Calculations on GeTeTh (I4/mmm) with r2SCAN+rVV10 yield a net magnetic moment of 0.00 μB per formula unit.